Simulation summary

Q: What does r²SCAN give for Cu2Ni3Zn3 (Immm) (ε_biax = -1.5% in the (001) plane)?
A: The longest distance from Ni to its first shell of neighbours is 2.942 Å and the strain normal to the (001) plane is 0.957 %.

Task: estimate the r²SCAN result for Co3NiRu2 (Pm) (at p = 3 GPa).
Answer: longest distance from Ni to its first shell of neighbours 2.623 Å and change in volume -1.195 %